compound; space group; method; result
cubic In7AlP8 (indium aluminum phosphide); F-43m, No. 216; HSE06; "ε_∞ 8.78; n 2.96; optical birefringence 0.000; reflectance in the transparent region below the gap 0.245; electronic polarizability 68.3 Å³ per formula unit"
triclinic C4H12Cu3Mo2N2O10; P-1, No. 2; HSE06; maximum absolute local magnetic moment on Cu (atomic-sphere integration) 0.75 Bohr magnetons
R-3m KTbS2(0001) on I41/a BaWO4(101); -; r2SCAN+rVV10; "work of separation (WoS) 0.82 J/m²; d_min (film–substrate) 2.53 angstrom; interface dipole Δ -1.74 eV"
hexagonal Cs6CaS4 (cesium calcium sulfide); P6_3mc, No. 186; HSE06; theoretical band gap E_g 2.95 eV
hexagonal MgAl5 intermetallic; P-6m2, No. 187; r2SCAN; "ε_2^inter(0.5 eV) 256; ε_2^inter(0.75 eV) 129; ε_2^inter(1 eV) 87; ε_2^inter(1.25 eV) 73; ε_2^inter(1.5 eV) 35; ε_2^inter(2 eV) 16"
tetragonal Ca2NiAu3Al4 intermetallic; P-4m2, No. 115; r2SCAN; "elastic stiffness constant C11 124 GPa; elastic stiffness constant C12 56.7 GPa; elastic stiffness constant C13 82.0 GPa; elastic stiffness constant C33 130 GPa; elastic stiffness constant C44 24.7 GPa; elastic stiffness constant C66 26.3 GPa"
K3La2SmS6; C2/m; r2SCAN+rVV10; energy separation between the two highest valence bands 0.00 eV
triclinic C6H4F4Br2Bi2; P-1, No. 2; r2SCAN+D3(BJ); heat of formation -0.26 eV atom⁻¹